{"formula": "C8H10INO", "sg": "P-1", "xc": "SevenNet-0+D3(BJ) (machine-learned potential)", "unit-cell volume (42 atoms) [Å³]": 421.6}
{"formula": "LaLuAl2O6", "sg": "I-42m", "xc": "SevenNet-l3i5 (machine-learned potential)", "unit-cell volume [Å³]": 211.5, "number of formula units Z": 2}
{"formula": "CsN3Zr2", "sg": "#187", "xc": "r2SCAN", "unit-cell volume (Z = 1) [Å³]": 94.86}
{"formula": "Ta2AuMg", "sg": "Pmmm", "xc": "PBE", "unit-cell volume (4 atoms) [Å³]": 72.01}
{"formula": "Ti6O", "sg": "P-31m", "xc": "GFN1-xTB (tight binding)", "unit-cell volume [Å³]": 110.8, "number of formula units Z": 1}
{"formula": "AsMg4P2Rb", "sg": "#123", "xc": "HSE06", "unit-cell volume (8 atoms) [Å³]": 201.6}
{"formula": "Ge3Ni4Si", "sg": "#6", "xc": "r2SCAN", "unit-cell volume (8 atoms) [Å³]": 103.6, "volume per atom [Å³]": 12.95}
{"formula": "Bi2GaTl", "sg": "#123", "xc": "PET-OMAD-S (machine-learned potential)", "unit-cell volume [Å³]": 110.5, "number of atoms in the cell": 4}
{"formula": "Mn4O8Zn", "sg": "#8", "xc": "r²SCAN+U", "unit-cell volume [Å³]": 270.7, "number of atoms in the cell": 26}
{"formula": "Y3AlO6", "sg": "Cmc21", "xc": "r²SCAN+rVV10", "unit-cell volume [Å³]": 517.6, "number of atoms in the cell": 40}
{"formula": "InO3Sc", "sg": "#148", "xc": "PBEsol", "unit-cell volume (hexagonal axes) [Å³]": 363.7, "number of formula units Z": 6}
{"formula": "Rb2Pb2Te3", "sg": "Pnma", "xc": "r²SCAN+rVV10", "unit-cell volume [Å³]": 1117, "number of formula units Z": 4}